HfS3/In2Se3-oct vdW heterojunction
functional: r2SCAN+rVV10
binding energy Eb: 14.4 meV/Å²
separation between the two sheets: 3.43 Å
interface dipole Δ: -0.0917 eV